DFT results

crystal	space group	system	theory	remark	result
TaTi2SiC4	P3m1	-4.5% biaxial strain in the (10-10) plane	vdW-DF3-opt2	-	calculated VBM–CBM gap 0.00 eV
ZnBeS2	Cm, No. 8	evaluated at temperature T = 600 K	r2SCAN meta-GGA	-	cutoff frequency for 50% of the phonon heat transport 57 cm⁻¹; cutoff frequency for 90% of the phonon heat transport 152 cm⁻¹
D019 trititanium aluminide	-	point defect As_Ti, substitution level 1/18	HSE06 hybrid DFT	-	calculated gap between the highest occupied and lowest unoccupied levels 0.000 eV
CrRh2Pb	I4/mmm, No. 139	-	GGA-PBEsol	-	near-Fermi-level density of states (DOS, window half-width ≈ 0.4 eV) 0.598 states/eV per atom; largest local spin magnetic moment μ_spin 2.792 μ_B
Ga2Hf5N3 (01-12) surface	R-3m, No. 166	top layer Ga, then Hf, Hf, N and HfN	r2SCAN meta-GGA	-	WF 3.43 eV
Sr3Ni2Al7	R-3m, No. 166	-	r2SCAN meta-GGA	-	shear modulus 42.9 GPa; elastic modulus 105 GPa; Poisson ratio 0.23; volumetric mass density 3.87 g cm⁻³; bulk modulus (K) 64.1 GPa; universal anisotropy 0.07
Pb3CdSn2Se6	P1	Li substituting for Pb (site 1 of 3), 1 in 6	r2SCAN meta-GGA	-	substitution energy E_sub -0.69 eV
amorphous O66.67Te33.33	-	point defect W_Te, site-averaged	HSE06 hybrid DFT	this method missed its lab check; a learned potential made the glass	vertical transition level (+1 → +2) relative to the valence band maximum 1.62 eV; vertical charge transition level below the CBM, charge +1 to +2 2.31 eV